defect chalcopyrite CdAl2Te4 in I-4 by r2SCAN+rVV10 => average on-site force constant of Cd 77 N/m, average on-site force constant of Al 135 N/m, average on-site force constant of Te 110 N/m
F5 Mn3 O1 in C2/m, #12 by r2SCAN+U => average on-site force constant of Mn 214 N/m, average on-site force constant of O 187 N/m, average on-site force constant of F 94 N/m
Ge1 Li1 Nd1 O4 in Pbcn, #60 by r2SCAN meta-GGA => average on-site force constant of Li 71 N/m, average on-site force constant of Nd 229 N/m, average on-site force constant of Ge 558 N/m, average on-site force constant of O 225 N/m
Ge1 Na2 O4 Yb1 in I-42m, #121 by r2SCAN meta-GGA => average on-site force constant of Na 66 N/m, average on-site force constant of Yb 191 N/m, average on-site force constant of Ge 520 N/m, average on-site force constant of O 195 N/m
Cs2 Li2 O4 Si1 in P-1, #2 by r2SCAN meta-GGA => average on-site force constant of Cs 51 N/m, average on-site force constant of Li 81 N/m, average on-site force constant of Si 695 N/m, average on-site force constant of O 234 N/m
Er1 Ni1 Si3 in Cmmm, #65 by r2SCAN meta-GGA => average on-site force constant of Er 143 N/m, average on-site force constant of Ni 207 N/m, average on-site force constant of Si 169 N/m
olivine-type sodium fluoroberyllate by r2SCAN meta-GGA => average on-site force constant of Na 66 N/m, average on-site force constant of Be 306 N/m, average on-site force constant of F 133 N/m
La2MgNi2 in P4/mbm by r2SCAN meta-GGA => average on-site force constant of La 67 N/m, average on-site force constant of Mg 51 N/m, average on-site force constant of Ni 29 N/m
O1 Sr2 Te1 in P4/nmm, #129 by r2SCAN+rVV10 => average on-site force constant of Sr 97 N/m, average on-site force constant of O 108 N/m, average on-site force constant of Te 61 N/m
KCoPO4·H2O in Pc, #7 by r2SCAN+U => average on-site force constant of K 41 N/m, average on-site force constant of Co 177 N/m, average on-site force constant of H 266 N/m, average on-site force constant of P 991 N/m, average on-site force constant of O 369 N/m